At the DFT-r2SCAN level, LiNaS in P4/nmm (at T = 600 K) shows a frequency below which heat is carried (50%) of 95 cm-1 and a frequency below which heat is carried (90%) of 337 cm-1.
At the DFT-r2SCAN level, Zn2P2S7 in C2 (at 600 K) shows a frequency below which heat is carried (50%) of 38 cm-1 and a frequency below which heat is carried (90%) of 66 cm-1.
At the r²SCAN+U level, BaCo2P2O8 in R-3 (at T = 600 K) shows a frequency below which heat is carried (50%) of 68 cm-1 and a frequency below which heat is carried (90%) of 295 cm-1.
According to r²SCAN+rVV10, ScCu2YTe4 in P2/m (at T = 300 K) has a frequency below which heat is carried (50%) of 30 cm-1 and a frequency below which heat is carried (90%) of 93 cm-1.
At the DFT-r2SCAN level, MgB12C2 in C2/c (at T = 600 K) shows a frequency below which heat is carried (50%) of 178 cm-1 and a frequency below which heat is carried (90%) of 536 cm-1.
According to DFT-r2SCAN, Zn2GeO4 in R-3 (at 600 K) has a frequency below which heat is carried (50%) of 49 cm-1 and a frequency below which heat is carried (90%) of 118 cm-1.
At the DFT-r2SCAN level, delta-Al3Ni2 (at T = 600 K) shows a frequency below which heat is carried (50%) of 101 cm-1 and a frequency below which heat is carried (90%) of 200 cm-1.
At the DFT-r2SCAN level, Al4BaO7 in Pmn2_1 (at T = 600 K) shows a frequency below which heat is carried (50%) of 270 cm-1 and a frequency below which heat is carried (90%) of 588 cm-1.
At the r²SCAN+U level, Fe3CaO5 in Cmcm (at T = 600 K) shows a frequency below which heat is carried (50%) of 90 cm-1 and a frequency below which heat is carried (90%) of 286 cm-1.
According to r²SCAN+rVV10, CrHf3Se8 in R-3m (at 600 K) has a frequency below which heat is carried (50%) of 28 cm-1 and a frequency below which heat is carried (90%) of 71 cm-1.
At the DFT-r2SCAN level, GaCuF6 in R-3 (at T = 300 K) shows a frequency below which heat is carried (50%) of 80 cm-1 and a frequency below which heat is carried (90%) of 180 cm-1.
At the r²SCAN+U level, Fe2Sr3O4Cl2 in I4/mmm (at T = 300 K) shows a frequency below which heat is carried (50%) of 86 cm-1 and a frequency below which heat is carried (90%) of 292 cm-1.
According to r²SCAN+U, 8H hexagonal perovskite TaCrBa2O6 (at T = 300 K) has a frequency below which heat is carried (50%) of 63 cm-1 and a frequency below which heat is carried (90%) of 238 cm-1.
At the r²SCAN+rVV10 level, Pt3CuO8 in R-3m (at T = 600 K) shows a frequency below which heat is carried (50%) of 72 cm-1 and a frequency below which heat is carried (90%) of 190 cm-1.
At the DFT-r2SCAN level, AgInW2O8 in C2/c (at 300 K) shows a frequency below which heat is carried (50%) of 50 cm-1 and a frequency below which heat is carried (90%) of 237 cm-1.
According to DFT-r2SCAN, beta-Zn3As2O6 (at T = 300 K) has a frequency below which heat is carried (50%) of 35 cm-1 and a frequency below which heat is carried (90%) of 93 cm-1.